{"compound": "AuFeO2", "space_group": "R-3m", "method": "PBEsol+DMFT", "largest long-lived d-shell local moment in the paramagnetic state [Bohr magnetons]": 4.745, "largest instantaneous d-shell magnetic moment [Bohr magnetons]": 4.770}
{"compound": "rhombohedral ordered Ga0.25Al1.75O3", "space_group": "R-3", "system": "mobile holes (h⁺)", "method": "HSE06 + spin-orbit coupling", "S (300 K, doping 1e+18 cm⁻³) [uV/K]": 744, "S (300 K, doping 1e+19 cm⁻³) [uV/K]": 546, "S (300 K, doping 1e+20 cm⁻³) [uV/K]": 348, "S (300 K, doping 1e+21 cm⁻³) [uV/K]": 155}
{"compound": "orthorhombic CaPdIn2", "space_group": "Cmcm", "method": "r²SCAN", "C_abs/V of a small sphere in water (400–700 nm) [μm²/μm³]": 18, "C_abs/V of a small sphere in water (700–1350 nm) [μm²/μm³]": 6.0}
{"compound": "tetragonal Ti2Pt2InSb", "space_group": "I-42d", "system": "at T = 300 K", "method": "r²SCAN", "a-axis lattice thermal conductivity of a single 100 nm grain [W/mK]": 6.3, "grain-interior phonon thermal conductivity parallel to b at 100 nm grain size [W/mK]": 6.3, "c-axis κ_ph within one 100 nm crystallite [W/mK]": 5.9}